Computed values

Formula	Space group	System	Theory	Remark	Result
chalcopyrite zinc silicon arsenide	-	Nd replacing Zn, growth conditions most conducive to defect formation	r2SCAN with HSE06 band edges	-	formation energy E_f of the defect with charge +1 for a Fermi level at the top of the valence band 2.08 eV; formation energy E_f of the defect with charge 0 for a Fermi level at the top of the valence band 3.57 eV; formation energy E_f of the defect with charge -1 for a Fermi level at the top of the valence band 5.15 eV; formation energy E_f of the defect with charge -2 for a Fermi level at the top of the valence band 6.99 eV; formation energy E_f of the defect with charge -3 for a Fermi level at the top of the valence band 9.18 eV
Ca₂P₂Sr	#164	Sr-on-Ca antisite, growth conditions most conducive to defect formation	r2SCAN+rVV10 with HSE06 band edges	-	formation energy E_f of the defect with charge 0 for a Fermi level at the top of the valence band 0.14 eV
CaCl2-type platinum dioxide	-	S replacing O, in equilibrium with the competing phases the host would decompose into	r2SCAN with HSE06 band edges	-	formation energy E_f of the defect with charge +2 for a Fermi level at the top of the valence band 4.12 eV; formation energy E_f of the defect with charge +1 for a Fermi level at the top of the valence band 3.78 eV; formation energy E_f of the defect with charge 0 for a Fermi level at the top of the valence band 3.67 eV
Ge₃O₉Sb₂	#176	O monovacancy, Wyck. 6h, x/a = 0.26, y/b = 0.19, z/c = 0.25, allowed chemical potentials that minimize the defect's E_f	r2SCAN+rVV10 with HSE06 band edges	From another starting structure this defect rearranged the whole cell, so a lower form exists, its energies are upper limits, and its levels may be wrong	formation energy E_f of the defect with charge 0 for a Fermi level at the top of the valence band 0.99 eV; formation energy E_f of the defect with charge -1 for a Fermi level at the top of the valence band 4.44 eV; formation energy E_f of the defect with charge -2 for a Fermi level at the top of the valence band 8.18 eV
ZnAlPSe	R3m	Al vacancy, in the growth that favours it most	r2SCAN with HSE06 band edges	further charges may be stable	formation energy E_f of the defect with charge -3 for a Fermi level at the top of the valence band 8.29 eV
4H-germanium	#194	interstitial Cu atom, growth conditions most conducive to defect formation	r2SCAN with HSE06 band edges	-	formation energy E_f of the defect with charge +1 for a Fermi level at the top of the valence band 1.70 eV; formation energy E_f of the defect with charge 0 for a Fermi level at the top of the valence band 2.26 eV; formation energy E_f of the defect with charge -1 for a Fermi level at the top of the valence band 2.93 eV
K4GeSe4	P-43n	N on Se's site, site 8e at 0.4 0.4 0.4, in the growth that favours it most	r2SCAN+rVV10 with HSE06 band edges	-	formation energy E_f of the defect with charge +2 for a Fermi level at the top of the valence band 2.50 eV; formation energy E_f of the defect with charge +1 for a Fermi level at the top of the valence band 2.50 eV; formation energy E_f of the defect with charge 0 for a Fermi level at the top of the valence band 3.27 eV; formation energy E_f of the defect with charge -1 for a Fermi level at the top of the valence band 5.16 eV
rock-salt magnesium sulfide	#225	Zn replacing Mg, growth conditions most conducive to defect formation	r2SCAN with HSE06 band edges	-	formation energy E_f of the defect with charge +2 for a Fermi level at the top of the valence band 0.90 eV; formation energy E_f of the defect with charge +1 for a Fermi level at the top of the valence band 0.59 eV; formation energy E_f of the defect with charge 0 for a Fermi level at the top of the valence band 0.75 eV; formation energy E_f of the defect with charge -1 for a Fermi level at the top of the valence band 4.62 eV; formation energy E_f of the defect with charge -2 for a Fermi level at the top of the valence band 8.98 eV
Cu₂GaInO₄	#164	Sn replacing In, growth conditions most conducive to defect formation	r2SCAN with HSE06 band edges	-	formation energy E_f of the defect with charge +1 for a Fermi level at the top of the valence band -0.46 eV; formation energy E_f of the defect with charge 0 for a Fermi level at the top of the valence band 1.32 eV
ilmenite-type MgGeO3	R-3	Fe on Mg's site, in the growth that favours it most	r2SCAN with HSE06 band edges	-	formation energy E_f of the defect with charge +3 for a Fermi level at the top of the valence band -4.67 eV; formation energy E_f of the defect with charge +2 for a Fermi level at the top of the valence band -3.88 eV; formation energy E_f of the defect with charge +1 for a Fermi level at the top of the valence band -2.95 eV; formation energy E_f of the defect with charge -1 for a Fermi level at the top of the valence band 6.70 eV
CsErSe₃Zn	#63	N replacing Se, 4c position, (x, y, z) = (0, 0.95, 0.25), growth chemical potentials minimizing the defect's E_form	r2SCAN+rVV10 with HSE06 band edges	further charges may be stable	formation energy E_f of the defect with charge +1 for a Fermi level at the top of the valence band 2.86 eV; formation energy E_f of the defect with charge 0 for a Fermi level at the top of the valence band 2.26 eV; formation energy E_f of the defect with charge -1 for a Fermi level at the top of the valence band 2.69 eV
Al₄P₆S₁₈	#5	S monovacancy, 4c position, (x, y, z) = (0.08, 0.02, 0.76), growth chemical potentials minimizing the defect's E_form	r2SCAN+rVV10 with HSE06 band edges	further charges may be stable	formation energy E_f of the defect with charge +2 for a Fermi level at the top of the valence band 0.09 eV; formation energy E_f of the defect with charge +1 for a Fermi level at the top of the valence band 0.08 eV; formation energy E_f of the defect with charge 0 for a Fermi level at the top of the valence band 0.56 eV
CsSe₃TbZn	#63	Tb monovacancy, growth conditions most conducive to defect formation	r2SCAN+rVV10 with HSE06 band edges	further charges may be stable	formation energy E_f of the defect with charge -3 for a Fermi level at the top of the valence band 5.89 eV
Sr2GaTaO6	I4/m	F on O's site, site 8h at 0.22 0.28 0, in the growth that favours it most	r2SCAN with HSE06 band edges	further charges may be stable	formation energy E_f of the defect with charge +1 for a Fermi level at the top of the valence band -2.54 eV; formation energy E_f of the defect with charge 0 for a Fermi level at the top of the valence band 2.12 eV; formation energy E_f of the defect with charge -1 for a Fermi level at the top of the valence band 8.23 eV; formation energy E_f of the defect with charge -2 for a Fermi level at the top of the valence band 13.45 eV; formation energy E_f of the defect with charge -3 for a Fermi level at the top of the valence band 19.11 eV
antiperovskite BiCa₃N	#221	Fe replacing Ca, growth conditions most conducive to defect formation	r2SCAN with HSE06 band edges	further charges may be stable	formation energy E_f of the defect with charge +1 for a Fermi level at the top of the valence band 1.17 eV; formation energy E_f of the defect with charge 0 for a Fermi level at the top of the valence band 1.07 eV; formation energy E_f of the defect with charge -1 for a Fermi level at the top of the valence band 2.24 eV; formation energy E_f of the defect with charge -2 for a Fermi level at the top of the valence band 4.04 eV
Al2SiO5	Pnnm	Er on Al's site, site 4e at 0 0 0.24, in the growth that favours it most	r2SCAN with HSE06 band edges	-	formation energy E_f of the defect with charge 0 for a Fermi level at the top of the valence band 2.14 eV
CaGeMg	#62	Mg-on-Ca antisite, growth conditions most conducive to defect formation	r2SCAN with HSE06 band edges	-	formation energy E_f of the defect with charge 0 for a Fermi level at the top of the valence band 0.31 eV
Ba₂OTe	#129	F replacing Te, growth conditions most conducive to defect formation	r2SCAN+rVV10 with HSE06 band edges	-	formation energy E_f of the defect with charge +1 for a Fermi level at the top of the valence band -1.42 eV; formation energy E_f of the defect with charge 0 for a Fermi level at the top of the valence band 0.93 eV; formation energy E_f of the defect with charge -1 for a Fermi level at the top of the valence band 3.84 eV
Li3AlF6	Pna21	F vacancy, site 4a at 0.03 0.1 0.64, in the growth that favours it most	r2SCAN with HSE06 band edges	-	formation energy E_f of the defect with charge +1 for a Fermi level at the top of the valence band -5.52 eV; formation energy E_f of the defect with charge 0 for a Fermi level at the top of the valence band 2.00 eV; formation energy E_f of the defect with charge -1 for a Fermi level at the top of the valence band 10.43 eV
ClErMoO₄	#12	interstitial O, growth conditions most conducive to defect formation	r2SCAN with HSE06 band edges	-	formation energy E_f of the defect with charge +2 for a Fermi level at the top of the valence band 1.79 eV; formation energy E_f of the defect with charge +1 for a Fermi level at the top of the valence band 2.31 eV; formation energy E_f of the defect with charge 0 for a Fermi level at the top of the valence band 3.18 eV; formation energy E_f of the defect with charge -1 for a Fermi level at the top of the valence band 4.93 eV; formation energy E_f of the defect with charge -2 for a Fermi level at the top of the valence band 6.93 eV
antifluorite sodium sulfide	#225	interstitial Na, growth conditions most conducive to defect formation	r2SCAN with HSE06 band edges	-	formation energy E_f of the defect with charge +1 for a Fermi level at the top of the valence band -2.31 eV; formation energy E_f of the defect with charge 0 for a Fermi level at the top of the valence band 1.11 eV
lanthanum arsenate	#88	As monovacancy, growth conditions most conducive to defect formation	r2SCAN with HSE06 band edges	further charges may be stable	formation energy E_f of the defect with charge +3 for a Fermi level at the top of the valence band 0.33 eV; formation energy E_f of the defect with charge +2 for a Fermi level at the top of the valence band 1.24 eV; formation energy E_f of the defect with charge +1 for a Fermi level at the top of the valence band 3.41 eV; formation energy E_f of the defect with charge 0 for a Fermi level at the top of the valence band 6.03 eV; formation energy E_f of the defect with charge -1 for a Fermi level at the top of the valence band 9.02 eV; formation energy E_f of the defect with charge -2 for a Fermi level at the top of the valence band 11.95 eV
lanthanum oxyorthosilicate	#15	O monovacancy, 8f site at (0.02, 0.09, 0.89), most favorable growth conditions for the defect	r2SCAN with HSE06 band edges	further charges may be stable	formation energy E_f of the defect with charge +2 for a Fermi level at the top of the valence band -6.59 eV; formation energy E_f of the defect with charge +1 for a Fermi level at the top of the valence band -2.75 eV; formation energy E_f of the defect with charge 0 for a Fermi level at the top of the valence band 2.12 eV; formation energy E_f of the defect with charge -1 for a Fermi level at the top of the valence band 7.95 eV; formation energy E_f of the defect with charge -2 for a Fermi level at the top of the valence band 14.03 eV
F₈Sc₂Sr	#12	Sc monovacancy, growth conditions most conducive to defect formation	r2SCAN with HSE06 band edges	further charges may be stable	formation energy E_f of the defect with charge +2 for a Fermi level at the top of the valence band 3.31 eV; formation energy E_f of the defect with charge +1 for a Fermi level at the top of the valence band 4.42 eV; formation energy E_f of the defect with charge 0 for a Fermi level at the top of the valence band 5.89 eV; formation energy E_f of the defect with charge -1 for a Fermi level at the top of the valence band 7.40 eV; formation energy E_f of the defect with charge -2 for a Fermi level at the top of the valence band 8.13 eV; formation energy E_f of the defect with charge -3 for a Fermi level at the top of the valence band 11.51 eV
Ag₅O₄PSe	#129	C replacing O, growth conditions most conducive to defect formation	r2SCAN with HSE06 band edges	further charges may be stable	formation energy E_f of the defect with charge 0 for a Fermi level at the top of the valence band 5.22 eV; formation energy E_f of the defect with charge -1 for a Fermi level at the top of the valence band 6.49 eV; formation energy E_f of the defect with charge -2 for a Fermi level at the top of the valence band 8.24 eV
kesterite Ag₂Se₄SiZn	-	Zn-on-Ag antisite, at (0, 0, 0) on Wyckoff site 2a, growth optimized to form this defect	r2SCAN with HSE06 band edges	-	formation energy E_f of the defect with charge +1 for a Fermi level at the top of the valence band -0.49 eV; formation energy E_f of the defect with charge 0 for a Fermi level at the top of the valence band 1.46 eV; formation energy E_f of the defect with charge -1 for a Fermi level at the top of the valence band 4.10 eV
RbZn(HSeO3)2Cl	P2/c	Rb vacancy, in the growth that favours it most	r2SCAN with HSE06 band edges	further charges may be stable	formation energy E_f of the defect with charge 0 for a Fermi level at the top of the valence band 2.12 eV; formation energy E_f of the defect with charge -1 for a Fermi level at the top of the valence band 3.40 eV
AsGeSe	#52	Cl replacing Se, growth conditions most conducive to defect formation	r2SCAN+rVV10 with HSE06 band edges	-	formation energy E_f of the defect with charge +1 for a Fermi level at the top of the valence band -0.14 eV; formation energy E_f of the defect with charge 0 for a Fermi level at the top of the valence band 1.29 eV; formation energy E_f of the defect with charge -1 for a Fermi level at the top of the valence band 2.80 eV
LaSe2	P21/c	As on Se's site, site 4e at 0.5 0.68 0.38, in the growth that favours it most	r2SCAN+rVV10 with HSE06 band edges	-	formation energy E_f of the defect with charge 0 for a Fermi level at the top of the valence band 0.38 eV; formation energy E_f of the defect with charge -1 for a Fermi level at the top of the valence band 0.38 eV
sodium metathioborate	#167	Cl replacing S, Wyckoff 18e, fractional coordinates (0.24, 0, 0.25), defect formation energy minimized over allowed chemical potentials	r2SCAN with HSE06 band edges	further charges may be stable	formation energy E_f of the defect with charge +1 for a Fermi level at the top of the valence band 0.00 eV; formation energy E_f of the defect with charge 0 for a Fermi level at the top of the valence band 2.29 eV; formation energy E_f of the defect with charge -1 for a Fermi level at the top of the valence band 5.85 eV
CdHgSSe	#160	Li replacing Cd, growth conditions most conducive to defect formation	r2SCAN+rVV10 with HSE06 band edges	-	formation energy E_f of the defect with charge 0 for a Fermi level at the top of the valence band 0.63 eV; formation energy E_f of the defect with charge -1 for a Fermi level at the top of the valence band 0.66 eV
BiTa7O19	P-6c2	N on O's site, site 12l at 0.1 0.38 0.06, in the growth that favours it most	r2SCAN with HSE06 band edges	further charges may be stable	formation energy E_f of the defect with charge +2 for a Fermi level at the top of the valence band -0.04 eV; formation energy E_f of the defect with charge +1 for a Fermi level at the top of the valence band 2.16 eV; formation energy E_f of the defect with charge 0 for a Fermi level at the top of the valence band 3.39 eV; formation energy E_f of the defect with charge -1 for a Fermi level at the top of the valence band 4.83 eV